Computed values

Task: estimate the r2SCAN+SOC result for Ti$_{2}$WAl$_{3}$ (Cmmm).
Answer: unit-cell volume (12 atoms) 187.5 Å³

Q: What does SevenNet-0 (machine-learned potential) give for copper indium oxide (P3m1)?
A: The unit cell volume (4 atoms) is 56.92 Å³.

Q: What does DFT-PBEsol give for cubic zirconium(IV) carbide?
A: The volume of the conventional unit cell is 101.9 Å³, the number of atoms in the cell is 8 and the volume per atom is 12.74 Å³.

Task: estimate the DFT-PBEsol result for AuAlS$_{2}$ (C2).
Answer: volume of the conventional unit cell 344.5 Å³ and number of atoms in the cell 16

Task: estimate the MACE-MPA-0 (machine-learned potential) result for Fe7Co (Im-3m).
Answer: volume of the unit cell 189.2 Å³, number of formula units Z 2 and volume per atom 11.83 Å³

Q: What does PET-OMat-S (machine-learned potential) give for Hf$_{3}$Ni$_{2}$Zn$_{9}$ (Immm)?
A: The volume of the conventional unit cell (Z = 2) is 430.7 Å³.

Task: estimate the DFT-r2SCAN result for Mn5Co4Au4Sn (Cmmm).
Answer: volume of the unit cell (Z = 2) 403.8 Å³

Q: What does PBEsol+SOC give for Sr$_{4}$Po$_{3}$S (Pm$\bar{3}$m)?
A: The cell volume is 288.8 Å³ and the number of formula units Z is 1.

Q: What does DFT-PBEsol give for full-Heusler HfNi$_{2}$Sn (Fm$\bar{3}$m)?
A: The unit cell volume (Z = 4) is 238.4 Å³.

Task: estimate the DFT-PBE result for Sc$_{3}$SnGe (Pm$\bar{3}$m).
Answer: unit cell volume (5 atoms) 126.9 Å³

Task: estimate the DFT-r2SCAN result for Pr$_{5}$Pb$_{2}$Bi$_{2}$ (Cmce).
Answer: unit cell volume 1206 Å³, number of formula units Z 4 and volume per atom 33.50 Å³

Task: estimate the r2SCAN+rVV10 result for C$_{4}$H$_{4}$CoN$_{2}$O$_{10}$V$_{4}$ (P2$_{1}$/m).
Answer: unit cell volume 555.5 Å³, number of formula units Z 2 and volume per atom 11.11 Å³